First-principles data

When HfTiBr4 [Pmmn] is calculated with r²SCAN+D4, the net moment is 0.00 μB/formula unit. When bixbyite alumina [Ia-3] is calculated with BEEF-vdW, the net moment is 0.00 μB/formula unit. When tetragonal Fe2BaSi2 [I4/mmm] is calculated with r²SCAN, the net moment is 0.00 μB/formula unit. We ran r²SCAN on trigonal Al6Co5 [P-3m1] and found that its net moment is 0.00 μB/formula unit. When monoclinic IrNi2Fe2 [C2/m] is calculated with r²SCAN, the net moment is 8.24 μB/formula unit. We ran GGA-PBEsol on rhombohedral MoFeMn2O6 [R3] (remark: doubtful) and found that its net moment is 9.72 μB/formula unit. When tetragonal Ga2ZnSc [P4/mmm] is calculated with DFT-LDA, the net moment is 0.00 μB/formula unit. When CdI2-type titanium dichloride is calculated with r²SCAN0 (remark: in its own antiferromagnetic order), the net moment is 0.00 μB/formula unit. We ran GGA-PBEsol on tetragonal Ni2Pd9S [P4/mmm] (remark: doubtful; another spin order may be lower) and found that its net moment is 3.66 μB/formula unit. We ran LAK on tetragonal neodymium oxybromide (NdOBr) [P4/nmm] (remark: not the ground state) and found that its net moment is 3.0 μB/formula unit. When tetragonal GaFeMn2 [P4/mmm] is calculated with r²SCAN+SOC (remark: other calculations of this phase find no net moment), the net moment is 7.25 μB/formula unit. When Lu7HfNb8C16 [P-1] is calculated with r²SCAN, the net moment is 0.00 μB/formula unit. We ran r²SCAN+rVV10 on triclinic HgLiNaGe [P-1] and found that its net moment is 0.00 μB/formula unit. When Ca3Al2O6 [R-3] is calculated with HSE, the net moment is 0.00 μB/formula unit. When cubic Pt12Cr [Im-3] is calculated with WC (remark: not the ground state), the net moment is 1.06 μB/formula unit. We ran PBEsol+SOC on cubic PbHgDy [F-43m] (remark: another spin order may be lower) and found that its net moment is 4.37 μB/formula unit. We ran r²SCAN on orthorhombic La3SiN [Pnma] and found that its net moment is 0.70 μB/formula unit. When orthorhombic Sn2Pb2MnMo [C222] is calculated with GGA-PBE (remark: another spin order may be lower), the net moment is 1.0 μB/formula unit. We ran DFT-LDA on tetragonal Al3Ni2Mn [P4/mmm] and found that its net moment is 0.00 μB/formula unit. We ran GGA-PBE on tetragonal Fe2Sc5Sb [I4/mcm] and found that its net moment is 0.00 μB/formula unit. When monoclinic calcium chloride iodide (CaICl) [P2_1/c] is calculated with r²SCAN+rVV10, the net moment is 0.00 μB/formula unit. We ran GGA-PBEsol on hexagonal RhSrP [P-6m2] and found that its net moment is 0.00 μB/formula unit. We ran r²SCAN+U on triclinic V2PdO6 [P-1] and found that its net moment is 0.00 μB/formula unit. We ran DFT-LDA on tetragonal Ni6FeMn [P4/mmm] and found that its net moment is 8.97 μB/formula unit.